Calculated properties

crystal & symmetry & system & functional & result \\
\hline
orthorhombic RhTi₆C₄ & Cmcm, no. 63 & - & r²SCAN & energy above hull 39 meV/atom; cohesive energy 6.72 eV/atom; states at Fermi level 0.31 per eV per atom; unenhanced Sommerfeld coefficient 8.0 mJ/(mol K²); density 5.58 g/cm³ \\
hexagonal Ir₃CoGe₂ & P6̄m2, no. 187 & under an applied pressure of 6 GPa & PBEsol+DMFT & electronic heat capacity coefficient γ 11.280 mJ/(mol K²) \\